Simulation summary

Within LAK, Xe in Fm3̄m (remark: doubtful: it includes the strain energy of another functional's geometry) is found to have an energy relative to bcc of -8.53 meV/atom.